Simulation summary

| crystal | symmetry | method | unit cell volume [Å³] | number of formula units Z |
|---|---|---|---|---|
| Bi2OS2 | P4/nmm, no. 129 | r2SCAN+D3(BJ) | 216.6 | 2 |